Within r²SCAN, HfAu₅ (C2/m) is found to have a mean interband ε2 from 800 to 2500 nm of 27.
Within r²SCAN, Hf₃Ti₇Ga₃Sb₃ (P6̄2m) is found to have a mean interband ε2 from 800 to 2500 nm of 32.
KNiAs (C2/m) was studied in r2SCAN+rVV10, where its mean interband ε2 from 800 to 2500 nm equals 21.
SrPdAu₁₁ (C2/m) was studied in r²SCAN, where its mean interband ε2 from 800 to 2500 nm equals 38.
Within r²SCAN, BaPdAl4 (Pmma) is found to have a mean interband ε2 from 800 to 2500 nm of 32.
Hf₅Ge₃N (P6₃/mcm) was studied in r²SCAN, where its mean interband ε2 from 800 to 2500 nm equals 26.
Ca₂NiC₂ (C2/c) was studied in r²SCAN, where its mean interband ε2 from 800 to 2500 nm equals 9.0.
Sc3CoGa3Si2 (P-62m) was studied in r²SCAN, where its mean interband ε2 from 800 to 2500 nm equals 17.
Within r²SCAN, Nb₃AsSe₃ (P6₃/m) is found to have a mean interband ε2 from 800 to 2500 nm of 18.
Within r²SCAN, Sr5Rh2Bi (I4/mcm) is found to have a mean interband ε2 from 800 to 2500 nm of 18.
Within r²SCAN, Mg₅Pd₆Au (Immm) is found to have a mean interband ε2 from 800 to 2500 nm of 31.
Within r²SCAN, Ti₄CuN₂ (Cmcm) is found to have a mean interband ε2 from 800 to 2500 nm of 36.
Within r²SCAN, Ba₂Cu₃AgAs₄ (P4̄m2) is found to have a mean interband ε2 from 800 to 2500 nm of 18.
Within r²SCAN, Sr₂FeO₃S (P4/nmm) is found to have a mean interband ε2 from 800 to 2500 nm of 4.1.
BaRh₆Ge₃Si (P6̄m2) was studied in r²SCAN, where its mean interband ε2 from 800 to 2500 nm equals 35.
Within r²SCAN, YPt₃Ga₃ (R3̄) is found to have a mean interband ε2 from 800 to 2500 nm of 26.